[DFT-r2SCAN] Rh3AgIn4 (R-3m, no. 166): CIELAB lightness L* = 71, a* value = 4, CIE b* = 7, C* = 8
[DFT-r2SCAN] PdAu2 (C2/m, no. 12): CIELAB lightness L* = 80, a* value = 1, CIE b* = 4, C* = 4
[DFT-r2SCAN] ZrSiAs2 (Pm, no. 6): CIELAB lightness L* = 78, a* value = -3, CIE b* = 2, C* = 4
[DFT-r2SCAN] RhGaSn (F-43m, no. 216): CIELAB lightness L* = 71, a* value = 3, CIE b* = -5, C* = 6